DFT results

Ag (001) deposited on B₂O₃ (01−11) | r2SCAN+rVV10 (remark: this method failed a lab check: a work of adhesion's change between two substrates) | work of interfacial separation per unit area 0.33 J/m2 | adhesion work (no more than twice the surface energy of the metal) 0.33 J/m2 | contact angle (CA) 138 °
IrBi₃O₇ [Cmcm] | HSE06 hybrid DFT | theoretical energy gap 0.00 eV
CeOsGe3 [I4mm] | r2SCAN meta-GGA | ωp 2.86 eV | root mean square (RMS) electron velocity on the Fermi surface 3.30 ×10⁵ m/s | product of electrical resistivity ρ and carrier mean free path λ 22.9 ×10⁻¹⁶ Ω m² | plasma frequency along the direction where it is lowest 2.49 eV | largest principal plasma frequency 3.48 eV | resistivity–mean free path product along the best axis 18.0 ×10⁻¹⁶ Ω m²
spodiosite-type Ca₂AsO₄Cl | r2SCAN meta-GGA | one-dimensional rms displacement of Ca atoms at 0 K 0.050 Å | one-dimensional rms displacement of As atoms at 0 K 0.035 Å | one-dimensional rms displacement of O atoms at 0 K 0.060 Å | one-dimensional rms displacement of Cl atoms at 0 K 0.061 Å